DFT results

| Crystal | Space group | System | Functional | Longest N–neighbour distance in the first coordination sphere [angstrom] | Strain along the (001) plane normal [%] |
|---|---|---|---|---|---|
| Al$_2$NP | No. 31 | under biaxial strain of -1% in the (001) plane | r²SCAN | 2.008 | 0.524 |